compound; symmetry; case; functional; result; experimental value
tetragonal Ba2Ca2As2O; I4/mmm; -; DFT (r2SCAN); enthalpy of formation -1.98 eV per atom; -
monoclinic Sr2Mg3Ir2; C2/m; -; DFT (r2SCAN); "elastic stiffness constant C44 45.3 GPa; elastic stiffness constant C55 20.9 GPa; elastic stiffness constant C66 30.7 GPa; elastic stiffness constant C15 1.1 GPa; elastic stiffness constant C25 8.9 GPa; elastic stiffness constant C35 6.6 GPa"; -
tetragonal MnPt6Al; P4/mmm; -; DFT (r2SCAN); g(EF) 0.78 per eV per atom; -
tetragonal CsYS4; P4/nbm; -; r²SCAN+rVV10; "Vzz(Cs) -13.2 ×10²¹ V/m²; asymmetry parameter η of the Cs EFG tensor 0.00; Cs quadrupolar coupling magnitude 1.09 MHz; highest pure quadrupole resonance frequency of cesium 0.234 MHz; Vzz(Y) 2.05 ×10²¹ V/m²; asymmetry parameter η of the Y EFG tensor 0.00"; -
Sc2Se3; R-3; -; DFT (r2SCAN); "Frohlich coupling strength for holes 0.953; hole polaron binding energy 35 meV; polaronic hole mass 0.55 mₑ; average longitudinal optical (LO) phonon energy 36 meV"; -
Hf2ZrS4Se2; P3m1; -; r²SCAN+D3(BJ); theoretical band gap Eg 0.88 eV; -
(100)-oriented tetragonal Pt4Cu5 surface; I4/mmm; slab thickness = 15.8 Å; PET-OMat-S (machine-learned potential); surface energy σ 1.85 J/m^2; -
P63/mmc RhTe(10-10) on R3m BaTiO3(11-20); -; -; r²SCAN+rVV10; "shortest interatomic distance across the interface 3.08 Å; dipole potential step across the interface -0.340 eV"; -
BaCaCu2Zn2; P-3m1; -; DFT (r2SCAN); "color coordinate L* 86; colour parameter a* -5; CIE b* 3; C*ab 6"; -
film of tetragonal WSi2(001) on pyrite-type PdAs2(100); -; -; r²SCAN+rVV10; "work of separation W_sep 1.97 J/m^2; shortest interatomic distance across the interface 2.30 Å; contact potential Vc -0.549 eV"; -
alpha-GeTe; R3m; -; r²SCAN+rVV10; "density 6.12 g/cm³; decomposition energy (negative if stable) 24 meV/atom; cohesive energy (E_coh) 3.33 eV per atom"; density 6.14 g/cm³, cohesive energy 589 kJ/mol (heats of formation)
Hg2SiSe4; I-4; -; r²SCAN+rVV10; "Vzz(Si) -0.38 ×10²¹ V/m²; asymmetry parameter η of the Si EFG tensor 0.00; Vzz(Se) 17.9 ×10²¹ V/m²; asymmetry parameter η of the Se EFG tensor 0.73"; -